First-principles data

orthorhombic ZrFeGa in Imma, orthorhombic | DFT-r2SCAN | ωp: 3.73 eV | rms Fermi velocity ⟨v_F²⟩^(1/2): 3.78 ×10⁵ m/s | ρλ: 14.5 ×10⁻¹⁶ Ω m² | lowest plasma frequency ωp: 2.91 eV | plasma frequency along the direction where it is highest: 4.15 eV | figure of merit ρλ along the optimal transport axis: 12.0 ×10⁻¹⁶ Ω m²
orthorhombic Sr3Pt3Sn in Cmcm, orthorhombic | DFT-r2SCAN | ωp: 3.19 eV | rms Fermi velocity ⟨v_F²⟩^(1/2): 4.09 ×10⁵ m/s | ρλ: 22.4 ×10⁻¹⁶ Ω m² | lowest plasma frequency ωp: 1.90 eV | plasma frequency along the direction where it is highest: 4.03 eV | figure of merit ρλ along the optimal transport axis: 15.8 ×10⁻¹⁶ Ω m²
Y2NiPt3Al4 in P-4m2 | DFT-r2SCAN | ωp: 4.28 eV | rms Fermi velocity ⟨v_F²⟩^(1/2): 4.34 ×10⁵ m/s | ρλ: 13.0 ×10⁻¹⁶ Ω m² | lowest plasma frequency ωp: 2.93 eV | plasma frequency along the direction where it is highest: 4.82 eV | figure of merit ρλ along the optimal transport axis: 10.2 ×10⁻¹⁶ Ω m²